Calculated properties

optB88-vdW predicts that the (1 0 0) surface plane of Mg2LaPd2 (I4/mmm) (6.2 Å thin film) has a work function of 3.69 eV.